Task: estimate the HSE06+D3 result for Cd4GeSe4Te2 in Cc.
Answer: magnetic moment 0.00 μB/formula unit

Q: What does DFT (r2SCAN) give for La5ScMg2 in I4/mmm?
A: The magnetic moment is 0.00 μB/formula unit.

Q: What does DFT (r2SCAN) give for Al23Ca16GaO52 in I-4?
A: The magnetic moment is 0.00 μB/formula unit.

Task: estimate the DFT (PBEsol) result for BiCs2GaGeSe3 in P-1.
Answer: magnetic moment 0.00 μB/formula unit

Q: What does DFT (r2SCAN) give for AgPdO2 in Pmna?
A: The magnetic moment is 0.00 μB/formula unit.

Q: What does r²SCAN+U give for La4Mn5O22Si4 in C2/m?
A: The magnetic moment is 0.00 μB/formula unit.

Q: What does DFT (PBEsol) give for Sc3Fe2RuSi3 in Amm2 (remark: another spin order may be lower)?
A: The magnetic moment is 0.59 μB/formula unit.

Q: What does DFT (r2SCAN) give for MgPtBi in F-43m?
A: The magnetic moment is 0.00 μB/formula unit.

Task: estimate the DFT (r2SCAN) result for CoCu10Ni3 in C2 (remark: another spin order may be lower).
Answer: magnetic moment 2.06 μB/formula unit

Task: estimate the DFT (r2SCAN) result for Zr2V2N3 in C2/m (remark: the magnetic order is undecided).
Answer: magnetic moment 0.36 μB/formula unit

Task: estimate the DFT (r2SCAN) result for Cl4LiRh in P2/c.
Answer: magnetic moment 0.00 μB/formula unit

Task: estimate the DFT (PBEsol) result for CoCu4Pd in Pmmm (remark: another spin order may be lower).
Answer: magnetic moment 1.50 μB/formula unit

Q: What does DFT (r2SCAN) give for N5Sc4Zr in Immm?
A: The magnetic moment is 0.00 μB/formula unit.

Task: estimate the DFT (r2SCAN) result for IrMn2Pd3Zn3 in P-1.
Answer: magnetic moment 0.00 μB/formula unit

Task: estimate the PBEsol+SOC result for Pb2CoSbO6 in Fm-3m (remark: doubtful: the cells may be in different spin or electronic states, so their differences needn't come from the stated change; another spin order may be lower).
Answer: magnetic moment 3.80 μB/formula unit

Q: What does DFT (r2SCAN) give for CHf2Sn2 in P-3m1 (remark: the magnetic order is undecided)?
A: The magnetic moment is 0.33 μB/formula unit.

Task: estimate the DFT (PBEsol) result for CoCu3Ti3Al in C222 (remark: another spin order may be lower).
Answer: magnetic moment 1.43 μB/formula unit

Task: estimate the SCAN+rVV10 result for HfMnRhFe in P-42m (remark: another spin order may be lower).
Answer: magnetic moment 4.51 μB/formula unit

Task: estimate the r²SCAN+rVV10 result for Fe2AlSb in P-3m1 (remark: the magnetic order is undecided).
Answer: magnetic moment 4.83 μB/formula unit

Q: What does r²SCAN+U give for BaF6V in P-1 (remark: the magnetic order is undecided)?
A: The magnetic moment is 1.00 μB/formula unit.

Task: estimate the r²SCAN+rVV10 result for stannite BeCu2Se4Sn in I-42m.
Answer: magnetic moment 0.00 μB/formula unit

Q: What does DFT (r2SCAN) give for α-RbN3 in I4/mcm?
A: The magnetic moment is 0.00 μB/formula unit.

Task: estimate the DFT (PBEsol) result for Co3Hf4Ir4NiZr4 in P-43m (remark: not the ground state).
Answer: magnetic moment 2.77 μB/formula unit

Task: estimate the r²SCAN+rVV10 result for F3H3K2Si in R3m.
Answer: magnetic moment 0.00 μB/formula unit